Computed values

P3221 SiO2(01-11)/I23 Bi12GeO20(100) stack; r2SCAN+rVV10; shortest distance across: 1.63 Å
P-6m2 TaN(11-20) on Fm-3m ZrO2(110); r2SCAN+rVV10; shortest distance across: 1.99 Å; interface dipole: 2.41 eV
P4mm BaTiO3(100) on Pca21 PtGeSe(100); r2SCAN+rVV10; shortest distance across: 1.80 Å
I4/mmm TiAl3(112)/P-1 HfZrO4(001) [baddeleyite (001)] stack; r2SCAN+rVV10; shortest distance across: 1.98 Å; interface dipole: 0.21 eV
P42/mnm MoO2(100)/Amm2 BaTiO3(100) stack; r2SCAN+rVV10; shortest distance across: 2.82 Å; interface dipole: 2.95 eV
I4/mmm HfH2(112)/Pm-3m Ca3SnO(100) stack; r2SCAN+rVV10; shortest distance across: 2.03 Å; interface dipole: 1.41 eV
Im-3m Nb(110)/C2/m Y2Si2O7(110) stack; r2SCAN+rVV10; shortest distance across: 2.14 Å; interface dipole: 1.72 eV
Fd-3m LaPt2(110) on F-43m ZnSe(110); r2SCAN+rVV10; shortest distance across: 2.47 Å; interface dipole: -1.84 eV